DFT results

formula, symmetry, case, functional, mobility of electrons at 600 K by AMSET [cm²/(V s)], mobility of electrons at 600 K by AMSET along the second-best axis [cm²/(V s)], share of polar phonons in the pure crystal's scattering of electrons at 600 K [%], rate at which polar phonons scatter electrons in the pure crystal at 600 K [per ps], mobility with 10¹⁹ electrons per cm³ at 600 K by AMSET [cm²/(V s)], conductivity with 10¹⁹ electrons per cm³ at 600 K by AMSET [S/cm]
PbS2Sn, #14, "temperature: 600, bands: hse06, carriers: electrons, doping: 19", "AMSET without the carriers' screening of phonons (r2SCAN's bands fitted to HSE06's, with spin-orbit coupling)", 40, 29, 96, 123.4, 37, 59